[PBEsol] monoclinic ordered AlP0.875As0.125 [Cm, #8], under biaxial strain of +2% in the (010) plane: longest distance from Al to its first shell of neighbours = 2.665 Å, strain normal to the (010) plane = -1.112 %
[PBEsol] orthorhombic GaAl2Sb3 [Imm2, #44]: longest distance from Al to its first shell of neighbours = 2.671 Å